DFT results

According to r2SCAN+rVV10, monoclinic USc₂Cs₂S₆ [C2/m, No. 12] has an unsigned quadrupole coupling constant (QCC) of Sc of 3.10 MHz and a frequency of the uppermost Sc NQR line of 0.664 MHz. According to r2SCAN, monoclinic BaPtS₂O₈ [C2/m, No. 12] has an unsigned quadrupole coupling constant (QCC) of S of 4.97 MHz and a frequency of the uppermost S NQR line of 2.59 MHz. At the r2SCAN level, rhombohedral CaBa₂Si₂O₆ [R-3m, No. 166] shows an unsigned quadrupole coupling constant (QCC) of O of 1.03 MHz and a frequency of the uppermost O NQR line of 0.298 MHz. According to r2SCAN+rVV10, orthorhombic HgCaK₂Sb₂ [Ibam, No. 72] has an unsigned quadrupole coupling constant (QCC) of Ca of 1.25 MHz, a frequency of the uppermost Ca NQR line of 0.244 MHz, a principal EFG component Vzz at the Sb site of -27.3 ×10²¹ V/m², an antimony electric field gradient (EFG) asymmetry parameter of 0.44, an unsigned quadrupole coupling constant (QCC) of Sb of 359 MHz and a frequency of the uppermost Sb NQR line of 104 MHz. At the r2SCAN level, monoclinic Cu₂Pd₂As [C2/c, No. 15] shows an unsigned quadrupole coupling constant (QCC) of As of 42.5 MHz and a frequency of the uppermost As NQR line of 22.1 MHz. According to r2SCAN+U, GeVO4 [Cmmm] has an unsigned quadrupole coupling constant (QCC) of V of 11.8 MHz and a frequency of the uppermost V NQR line of 2.53 MHz. According to r2SCAN, Ba(BrO3)2 [Fdd2] has an unsigned quadrupole coupling constant (QCC) of Br of 338 MHz and a frequency of the uppermost Br NQR line of 169 MHz. At the r2SCAN level, tetragonal Al₂AuCuS₄ [I-42m, No. 121] shows an unsigned quadrupole coupling constant (QCC) of Al of 3.64 MHz, a frequency of the uppermost Al NQR line of 1.09 MHz, a principal EFG component Vzz at the S site of -4.77 ×10²¹ V/m², a sulfur electric field gradient (EFG) asymmetry parameter of 0.60, an unsigned quadrupole coupling constant (QCC) of S of 8.00 MHz and a frequency of the uppermost S NQR line of 4.23 MHz. According to r2SCAN, tetragonal GaZrSc [I4mm, No. 107] has an unsigned quadrupole coupling constant (QCC) of Zr of 8.97 MHz, a frequency of the uppermost Zr NQR line of 2.69 MHz, a principal EFG component Vzz at the Ga site of -5.64 ×10²¹ V/m², a gallium electric field gradient (EFG) asymmetry parameter of 0.00, an unsigned quadrupole coupling constant (QCC) of Ga of 23.3 MHz and a frequency of the uppermost Ga NQR line of 11.7 MHz. At the r2SCAN+U level, orthorhombic CrMgF₅ [P2₁2₁2₁, No. 19] shows an unsigned quadrupole coupling constant (QCC) of Cr of 6.16 MHz and a frequency of the uppermost Cr NQR line of 3.11 MHz. At the r2SCAN level, tetragonal Pt₉PdNb₂ [P4/mmm, No. 123] shows an unsigned quadrupole coupling constant (QCC) of Pd of 33.8 MHz and a frequency of the uppermost Pd NQR line of 10.1 MHz. According to r2SCAN, tetragonal TiScP [P4/nmm, No. 129] has an unsigned quadrupole coupling constant (QCC) of Ti of 5.74 MHz, a frequency of the uppermost Ti NQR line of 1.23 MHz and a principal EFG component Vzz at the P site of 0.02 ×10²¹ V/m².